Simulation summary

Ba2FeTaO6 (space group Fm-3m); optB88-vdW (remark: other calculations of this phase find no net moment); magnetic moment 5.00 μB/formula unit
Ti2FeRh (space group Fm-3m); r2SCAN meta-GGA; magnetic moment 0.78 μB/formula unit
Cs2SiP2 (space group Ibam); DFT (PBE); magnetic moment 0.00 μB/formula unit
InSn2Te3 (space group P-3m1); DFT (PBEsol); magnetic moment 0.00 μB/formula unit